With SOGGA, we obtain for ordered InAs0.5P0.5 in #123 ((1,1) superlattice) a volume of 21.2 Å^3/atom.

Calculations on CaLaPdAu in #216 with r2SCAN yield a volume of 24.2 Å^3/atom.

Calculations on Zn4Si3GeO12 in #2 (at a pressure of 5 GPa) with PET-OMAD-S (machine-learned potential) yield a volume of 8.4 Å^3/atom.

With PBEsol, we obtain for NiAgRh5 in #160 a volume of 13.5 Å^3/atom.